DFT results

r2SCAN gives MgCu$_4$Zn$_8$ intermetallic (space group I4/mmm) a bulk modulus of 108 GPa. r2SCAN predicts that Ba$_3$GeO$_5$ (space group R3m) has an effective mass of electrons of 0.44 m_e. r2SCAN predicts that CuMnTeS (space group R3m) has a shear modulus of 10.7 GPa, a modulus of elasticity of 30.3 GPa, a Poisson's ratio of 0.41, a theoretical density of 4.99 g/cm^3, a hydrostatic bulk modulus of 58.8 GPa and a universal anisotropy factor A$_U$ of 1.9. r2SCAN predicts that LaMg$_2$InGa intermetallic (space group I4mm) has a principal component of the electric field gradient at the lanthanum site of 7.26 ×10²¹ V/m², a η of the EFG at La of 0.00, a La NQCC (absolute value) of 36.1 MHz, a highest pure quadrupole resonance frequency of lanthanum of 7.75 MHz, a principal component of the electric field gradient at the magnesium site of -0.71 ×10²¹ V/m² and a η of the EFG at Mg of 0.25. HSE06 + SOC gives electrons in K$_2$CdCr$_2$O$_8$·2H$_2$O (space group P$\bar{1}$) a maximum power factor per unit relaxation time (PF/τ) at 300 K of 8.7 ×10¹⁰ W/(m K² s), a maximum power factor per unit relaxation time (PF/τ) at 600 K of 10 ×10¹⁰ W/(m K² s) and a maximum power factor per unit relaxation time (PF/τ) at 900 K of 9.9 ×10¹⁰ W/(m K² s). r2SCAN with HSE06 band edges gives crystalline Nb$_3$Ta on top of ZrO$_2$ (remark: a learned potential made the glass; doubtful) a φ$_{Bp}$ of 4.098 eV. r2SCAN gives CsSi(P$_2$O$_7$)F (space group P2$_1$) (evaluated at temperature T = 300 K) a κ$_L$ ∥ a (within one 100 nm grain) of 3.4 W/mK, a κ$_L$ along b in a single 100 nm grain of 1.5 W/mK and a c-axis κ$_{ph}$ within one 100 nm crystallite of 0.54 W/mK. PET-MAD-S 1.6 (machine-learned potential) predicts that NbV3Pd8 (space group C2/m) has a formation enthalpy of -0.30 eV/atom. r2SCAN+rVV10 gives Pnma Cs2S(100) on I-42d ZnSiAs2(100) a work of separation of 0.271 J m⁻², a shortest interatomic distance across the interface of 3.70 Å and an interfacial dipole shift of -1.68 eV. r2SCAN predicts that Pt$_{12}$Cu$_3$Al intermetallic (space group P4/mmm) has a DOS at the Fermi level (SOC included) of 0.83 per eV per atom and a cohesive energy per atom with spin-orbit coupling (SOC) of 5.07 eV/atom. r2SCAN+rVV10 and r2SCAN predicts that potassium calcium bromide (space group Pnma) has a Fröhlich α (electrons) of 2.92, an electron polaron binding energy E$_p$ of 68 meV, an electron polaron effective mass of 0.64 m_e, an α$_h$ of 6.29 and a mean longitudinal optical phonon energy of 22 meV. r2SCAN gives body-centered cubic palladium an intensity reflection coefficient at 450 nm of 63 %, an intensity reflection coefficient at 550 nm of 70 %, an intensity reflection coefficient at 633 nm of 76 % and an intensity reflection coefficient at 650 nm of 77 %.